Computed values

Si2H4O2SSe (Pc) (at 3 GPa) was studied in LDA (remark: doubtful: the k-points may have missed a band edge, or a crossing of bands), where its electron effective mass m* equals 1.01 m_0.
AlSr$_{2}$BaO$_{4}$F (I4/mcm) was studied in r²SCAN, where its electron effective mass m* equals 1.10 m_0.
V$_{10}$BaO$_{17}$ (C2/c) was studied in r2SCAN+U, where its electron effective mass m* equals 9.80 m_0.
Within HLE17, H$_{5}$NCl$_{2}$ (Imm2) is found to have an electron effective mass m* of 0.55 m_0.
Within r2SCAN+rVV10, CaTl$_{3}$K$_{3}$Br$_{8}$ (R-3m) is found to have an electron effective mass m* of 0.52 m_0.
Within GLLB-SC, TaAuBr$_{6}$ (R-3) is found to have an electron effective mass m* of 0.69 m_0.
C$_{6}$H$_{4}$Br$_{2}$O (P2$_{1}$/c) was studied in r2SCAN+rVV10, where its electron effective mass m* equals 2.80 m_0.
Within r2SCAN+rVV10, PdFr$_{2}$As$_{2}$ (Cmcm) is found to have an electron effective mass m* of 0.76 m_0.